{"compound": "MnPt2", "space_group": "#63", "method": "r2SCAN meta-GGA", "distance to the convex hull [meV atom⁻¹]": 34, "cohesive energy [eV atom⁻¹]": 5.43, "DOS at E_F [per eV per atom]": 0.62, "bare Sommerfeld coefficient [mJ/(mol K²)]": 4.38, "ρ [g cm⁻³]": 16.46, "formation energy with SOC [eV atom⁻¹]": -0.542}